DFT results

1. Ni2RhRu (I-4m2, no. 119): DFT-r2SCAN cell volume (8 atoms) 96.40 Å³